1. O1 Se1 Zr1 in P2₁3: r2SCANh total magnetic moment 0.00 μB/formula unit